{"compound": "LaP2 (lanthanum diphosphide)", "space_group": "Cc", "system": "(1 1 0) surface, half a layer of P termination above 2 P, from the bulk band edges", "method": "r²SCAN", "surface ionization energy [eV]": 4.8}
{"compound": "Cu6Zn3Sn3Se4S8(2 0 -1) slab", "space_group": "Cm", "system": "Cu6Se4S2 termination above Zn3Sn3S6, from the bulk band edges", "method": "r²SCAN", "surface ionization energy [eV]": 5.5}
{"compound": "ordered MgSiAs0.5P1.5(0 0 1) slab", "space_group": "C2", "system": "half a layer of As termination above Mg, from the bulk band edges", "method": "HSE", "surface ionization energy [eV]": 5.2}
{"compound": "luzonite-type In0.25Ga0.75P(1 1 0) slab", "system": "P termination above 2 Ga, from the bulk band edges", "method": "HSE", "surface ionization energy [eV]": 5.8}
{"compound": "YO(OH)", "space_group": "P21/m", "system": "(001) surface", "method": "r²SCAN", "surface ionization energy [eV]": 4.9}
{"compound": "Cs2PtH6(1 1 0) slab", "space_group": "Fm-3m", "system": "2 H termination above Cs2PtH2, from the bulk band edges", "method": "HSE", "surface ionization energy [eV]": 6.2}
{"compound": "SrB2S4", "space_group": "R-3", "system": "(01-12) surface, ending in S over SrB, from the bulk band edges", "method": "r²SCAN", "surface ionization energy [eV]": 6.8}
{"compound": "La2ZnO4(2 1 0) slab", "space_group": "Pnma", "method": "r²SCAN", "surface ionization energy [eV]": 4.9}
{"compound": "Cu2ZnBSe3Br(1 2 0) slab", "space_group": "Pmn21", "method": "r²SCAN", "surface ionization energy [eV]": 5.1}
{"compound": "BaP10", "space_group": "Cmc21", "system": "(011) surface, ending in 2 P over 2 P and Ba, from the bulk band edges", "method": "r²SCAN", "surface ionization energy [eV]": 5.0}
{"compound": "CaAl2O(BO3)2(0001) slab", "space_group": "R-3c", "system": "half a layer of Ca termination above O3B, from the bulk band edges", "method": "HSE", "surface ionization energy [eV]": 6.0}
{"compound": "ordered In0.75Ga0.25Se", "system": "freestanding sheet", "method": "r²SCAN", "remark": "doubtful", "ionization potential [eV]": 6.2}
{"compound": "wurtzite magnesium sulfide(11-20) slab", "space_group": "P63mc", "system": "film thickness 6.0 Å", "method": "LDA", "surface ionization energy [eV]": 6.4}
{"compound": "C9H11Cd2NO13(0 0 1) slab", "space_group": "P-1", "system": "half a layer of H termination above H2O, from the bulk band edges", "method": "HSE", "surface ionization energy [eV]": 7.0}
{"compound": "Cs2V5O13(1 1 0) slab", "space_group": "I4mm", "system": "O termination above O, half a layer of Cs, V and 2 O, from the bulk band edges", "method": "r2SCAN+U", "surface ionization energy [eV]": 5.9}
{"compound": "Ti2Ru3As2(10-11) slab", "space_group": "R3m", "system": "half a layer of As termination above Ru, Ti, Ru, As and Ru, from the bulk band edges", "method": "r²SCAN", "surface ionization energy [eV]": 4.1}
{"compound": "Ti3TaO8(0 0 1) slab", "space_group": "P2", "system": "2 O termination above Ti, Ti, 2 O, 2 O and Ti, from the bulk band edges", "method": "r²SCAN", "surface ionization energy [eV]": 4.5}
{"compound": "BiScO3 (bismuth scandate)", "space_group": "R3c", "system": "(11-20) surface, O termination above O and O, from the bulk band edges", "method": "r²SCAN", "surface ionization energy [eV]": 6.6}
{"compound": "Sr2MgRhO6(0 0 1) slab", "space_group": "I4/m", "system": "MgRhO4 termination above Sr2O2, from the bulk band edges", "method": "r²SCAN", "surface ionization energy [eV]": 5.8}
{"compound": "Rb2KOCl(1 0 0) slab", "space_group": "Cmcm", "system": "film thickness 4.1 Å", "method": "AM05", "remark": "doubtful: the pseudopotential, basis or grid may have caused an error", "surface ionization energy [eV]": 1.3}
{"compound": "BaSrMnWO6(1 1 0) slab", "space_group": "F-43m", "system": "2 O termination above BaSrMnWO2, from the bulk band edges", "method": "HSE", "surface ionization energy [eV]": 5.6}
{"compound": "TiP2O6F2", "space_group": "P-3", "system": "(0001) surface, ending in F over P, from the bulk band edges", "method": "r2SCAN+rVV10", "surface ionization energy [eV]": 8.8}
{"compound": "ordered Mg0.25Zn0.75O(0 1 0) slab", "space_group": "Pmn21", "system": "Zn2O2 termination above MgZnO2, from the bulk band edges", "method": "r²SCAN", "surface ionization energy [eV]": 6.4}
{"compound": "AgCuZrTe3(2 0 -1) slab", "space_group": "C2/m", "system": "Te termination above Te and Zr, from the bulk band edges", "method": "r2SCAN+rVV10", "surface ionization energy [eV]": 4.8}